| Crystal | Symmetry | Method | Result |
|---|---|---|---|
| reidite (ZrSiO4) | I41/a, no. 88 | SevenNet-0+D3(BJ) (machine-learned potential) | cell volume V 239.1 Å³; number of formula units Z 4 |
| CaRuCu2 | R3m | HISS | cell volume (hexagonal axes) 227.9 Å³; number of formula units Z 3 |
| Cu5AuIn2 | I4/mmm, no. 139 | PET-OMAD-S (machine-learned potential) | cell volume (Z = 2) 230.6 Å³ |
| LiSr2Ge6 | Amm2, no. 38 | r2SCAN | cell volume 404.1 Å³; number of formula units Z 2; volume per atom 22.45 Å³ |
| spinel CdGa2O4 | - | HSE06 | cell volume V (Z = 8) 638.4 Å³ |
| W4Cr9 | R-3m, no. 166 | r2SCAN | unit cell volume (hexagonal axes) 501.6 Å³; number of formula units Z 3; volume per atom 12.86 Å³ |
| K2CuO2 | Immm, no. 71 | r2SCAN | cell volume V 165.3 Å³; number of formula units Z 2 |
| Ru2Cu3 | I4/mmm | r2SCAN | volume of the unit cell (10 atoms) 124.7 Å³ |